Calculated properties

According to r²SCAN, Na₃PtO₄ in P2/c, monoclinic (remark: the crystal is unstable) has an energy cost of O₂ loss of 1.17 eV per molecule.